Simulation summary

[r²SCAN] TiIr8 (I4/mmm): second-order elastic constant C11 = 642 GPa, second-order elastic constant C12 = 148 GPa, second-order elastic constant C13 = 256 GPa, second-order elastic constant C33 = 533 GPa, second-order elastic constant C44 = 249 GPa, second-order elastic constant C66 = 158 GPa
[r²SCAN+U] triclinic FrMn(HSO₄)(SO₄)·2H₂O (P1, No. 1): 300 K effective density of valence-band states NV = 3.9e+20 cm^-3, energy offset ΔE to the next same-spin valence band = 0.09 eV, separation of the valence-band edges of the two spin channels = 1.26 eV
[DFT-LDA] FeCl₂, two-dimensional structure, two layers, parallel, Cl over Cl: WF = 5.70 eV
[HSE] orthorhombic Ta₂Sb₂S₇ (Imm2, No. 44), Cl substitutional on S, site 4d at 0 0.39 0.58 (remark: further charges may be stable): ε(0/+1) − Ev = 0.64 eV, Ec − ε(0/+1) = 0.01 eV
[HSE] BaTiO3 (C2/m), (001) surface, 6.0 Å film: computed band gap Eg = 4.84 eV [experiment: BaTiO3 (perovskite): band gap 3.2 eV (approximate, undoped)]
[HSE06 + spin-orbit coupling] monoclinic AgGa₅Te₈ (C2, No. 5), holes: maximum PF/τ at 300 K = 6.2 ×10¹⁰ W/(m K² s), maximum PF/τ at 600 K = 18 ×10¹⁰ W/(m K² s), maximum PF/τ at 900 K = 27 ×10¹⁰ W/(m K² s)
[r²SCAN] orthorhombic Au₃SiBi (Imma, No. 74): imaginary part of the interband dielectric function at 0.5 eV = 30, imaginary part of the interband dielectric function at 0.75 eV = 30, imaginary part of the interband dielectric function at 1 eV = 39, imaginary part of the interband dielectric function at 1.25 eV = 39, imaginary part of the interband dielectric function at 1.5 eV = 30, imaginary part of the interband dielectric function at 2 eV = 24
[r²SCAN+D3(BJ)] orthorhombic CdSnAs₂ (Ama2, No. 40): mean density of states in a window of roughly ±0.4 eV centred on EF = 0.097 states/eV per atom
[r²SCAN] tetragonal La₂YIn (P4/mmm, No. 123): unscreened free-carrier plasma energy ħω_p = 3.18 eV, lowest bare plasma energy over all polarisations = 3.05 eV, ħω of the lowest plasmon = 10.35 eV, −ε1/ε2 at 633 nm = 0.49, solar energy absorption of an opaque layer = 37 %, VLT (10 nm film) = 25 %
[r²SCAN] CuGa3P2Se2 (P-4m2): EFG Vzz (Cu) = -1.99 ×10²¹ V/m², copper electric field gradient (EFG) asymmetry parameter = 0.00, magnitude of the Cu quadrupole coupling constant = 10.6 MHz, highest nuclear quadrupole resonance frequency of copper = 5.29 MHz, EFG Vzz (P) = -0.167 ×10²¹ V/m², phosphorus electric field gradient (EFG) asymmetry parameter = 0.76
[r²SCAN] tetragonal Ba₃Y₂O₆ (I4/mmm, No. 139): bulk modulus = 91 GPa
[r²SCAN] monoclinic AuSbOS (P2₁, No. 4): second-order elastic constant C46 = -0.3 GPa
[r²SCAN] tetragonal AlTiN₂ (P4/mmm, No. 123): average linear coefficient of thermal expansion (CTE) at 100 K = 2.2 ppm/°C, average linear coefficient of thermal expansion (CTE) at 200 K = 5.9 ppm/°C, average linear coefficient of thermal expansion (CTE) at 300 K = 8.0 ppm/°C, average linear coefficient of thermal expansion (CTE) at 400 K = 9.1 ppm/°C, average linear coefficient of thermal expansion (CTE) at 500 K = 9.7 ppm/°C, average linear coefficient of thermal expansion (CTE) at 700 K = 10.3 ppm/°C
[r²SCAN] Ca2Ag4In5 (Immm): per-atom electron population of the occupied Ag(4d) states = 9.8, centroid of the occupied Ag 4d PDOS (EF = 0) = -5.21 eV, per-atom electron population of the occupied In(5s) states = 1.3, centroid of the occupied In 5s PDOS (EF = 0) = -5.64 eV, per-atom electron population of the occupied In(5p) states = 2.5, centroid of the occupied In 5p PDOS (EF = 0) = -2.81 eV
[r²SCAN+rVV10] monoclinic LiYI₃ (P2₁/m, No. 11): energy above the convex hull = 50 meV/atom, cohesive energy = 3.46 eV atom⁻¹, theoretical density = 4.61 g/cm^3, formation enthalpy with spin-orbit coupling = -1.375 eV atom⁻¹
[r²SCAN+U shifted to the HSE06 gap] alpha-MnMoO4 (C2/m): n∞ = 2.06, electronic contribution to the dielectric constant = 4.22, index of refraction at 589 nm = 2.13, static electronic birefringence = 0.027, birefringence at 589 nm = 0.045, νd = 19 [experiment: refractive index 2.11 (mean index, strongly birefringent)]
[r²SCAN] triclinic V₇S₈ (P1̄, No. 2): bulk-to-shear modulus ratio = 1.43, compressional wave velocity = 6.56 km s⁻¹, transverse wave speed cT = 3.94 km s⁻¹, average sound velocity = 4.36 km s⁻¹, TD = 513 K, κ_min = 1.3 W/(m·K)
[r²SCAN] Na2CaV4O12 (P4/nbm), at 300 K: phonon thermal conductivity (κph) = 2.1 W/(m·K), phonon thermal conductivity of the isotopically pure crystal = 2.1 W/(m·K), κph with boundary scattering for 100 nm grains = 1.9 W/(m·K), lattice contribution to the thermal diffusivity = 0.96 mm²/s, constant-volume heat capacity = 2.21 MJ/(m³ K), specific-heat-weighted anharmonic phonon linewidth in percent of frequency = 3.8
[r²SCAN] tetragonal Pt₄GaGe (P4/mmm, No. 123): computed band gap Eg = 0.00 eV
[r²SCAN] trigonal KScMo₂O₈ (P3̄m1, No. 164): shear elastic modulus = 20.2 GPa, Young modulus = 51.1 GPa, Poisson coefficient = 0.27, theoretical density = 3.22 g/cm^3, bulk modulus B = 31.5 GPa, universal anisotropy index A^U = 1.0 [experiment: density 3.21 g/cm³ (X-ray density)]
[r²SCAN] zinc-blende ZnS (F4̄3m, No. 216): mean phonon frequency ⟨ω⟩ for Zn atoms = 151 cm-1, mean phonon frequency ⟨ω⟩ for S atoms = 278 cm-1
[r²SCAN] trigonal BaMn₂Bi₂ (P3̄m1, No. 164): theoretical density = 6.85 g/cm^3, signed distance to the hull of all other phases (positive above) = 49 meV/atom, cohesive energy = 3.11 eV atom⁻¹
[r²SCAN+rVV10 with HSE06 band edges] orthorhombic Rb₂Mg₅As₄ (Cmcm, No. 63), Se substitutional on As, site 8f at 0 0.27 0.1: ε(0/+1) − Ev = 2.09 eV, Ec − ε(0/+1) = 0.02 eV
[r²SCAN] tetragonal U₄Al₇Si₅ (112) surface (I4/mmm, No. 139), U₄Al₇Si₅ termination above U₄Al₇Si₅: m_loc of the uppermost U sites = 2.34 Bohr magnetons
[r²SCAN] Sc6AlSn (P4/mmm): nearest-neighbour Sc–Al distance = 3.14 Å, Sc–Sc nearest-neighbor distance = 3.14 Å, nearest-neighbour Sc–Sn distance = 3.17 Å
[GGA-PBEsol] orthorhombic TiHf₂VO₈ (C222, No. 21), on the lattice of TiHf2NbO8: computed band gap Eg = 0.00 eV
[r²SCAN] rhombohedral ScInSeS (R3m, No. 160) (remark: signs depend on the cell's orientation): r33 (electronic contribution) = 2.47 pm/V, r22 (electronic contribution) = -1.00 pm/V, r13 (electronic contribution) = -0.22 pm/V, r51 (electronic contribution) = -0.21 pm/V
[r²SCAN + spin-orbit coupling] orthorhombic HfCoAs (Pnma, No. 62), holes (remark: The undoped crystal's own electrons and holes change the coefficient by 10 μV/K or more up to 10²¹ per cm³ at 300 K, up to 10²¹ at 600 K and up to 10²¹ at 900 K, and the second set's often at heavier doping and lower temperature too. Those values, of which some even have their sign reversed, hang on the overlap, and on giving electrons and holes the same relaxation time. r2SCAN can close a real gap. HSE06 gives these bands no gap): 600 K Seebeck coefficient when doped to 1e+18 carriers per cubic centimeter = -43 uV/K, 600 K Seebeck coefficient when doped to 1e+19 carriers per cubic centimeter = -42 uV/K, 600 K Seebeck coefficient when doped to 1e+20 carriers per cubic centimeter = -33 uV/K, 600 K Seebeck coefficient when doped to 1e+21 carriers per cubic centimeter = 51 uV/K
[r²SCAN+rVV10] orthorhombic LaAuTeS (Pbcm, No. 57): energy above the convex hull = 59 meV/atom, cohesive energy = 4.83 eV atom⁻¹, theoretical density = 8.19 g/cm^3, formation enthalpy with spin-orbit coupling = -1.418 eV atom⁻¹
[r²SCAN with HSE06 band edges] tetragonal AcSF (P4/nmm, No. 129), Cl substitutional on S, in the growth that favours it most (remark: Its formation energy is below zero at every Fermi level, so either the crystal takes up this defect in bulk, or a competing phase that would limit it isn't listed): defect formation energy of the +1 charge state for EF at the valence band edge = -3.23 eV, defect formation energy of the 0 charge state for EF at the valence band edge = -0.34 eV
[r²SCAN with HSE06 band edges] triclinic Ca₂(Se₂O₅)(SeO₃) (P1̄, No. 2), interstitial Li (remark: further charges may be stable): zero-phonon line energy E_ZPL for capture of a hole by the defect with charge 0 = 2.80 eV, lattice reorganization energy λ (h⁺ capture, initial q = 0) = 1.77 eV, mean phonon energy of the q → q + 1 hole-capture transition with q = 0 = 40 meV, Huang–Rhys factor S (lower bound, hole capture, q = 0) = 44.4, classical NMP hole-capture barrier (initial charge state 0) = 0.15 eV, peak emission energy Eem for hole capture at charge 0 (if radiative) = 1.03 eV
[r²SCAN+rVV10 with HSE06 band edges] tetragonal Ag₂HgI₄ (P4̄2m, No. 111), Hg self-interstitial, in equilibrium with the phases into which the crystal would decompose (remark: further charges may be stable): defect formation energy of the +2 charge state for EF at the valence band edge = -0.87 eV, defect formation energy of the +1 charge state for EF at the valence band edge = 0.11 eV, defect formation energy of the 0 charge state for EF at the valence band edge = 1.06 eV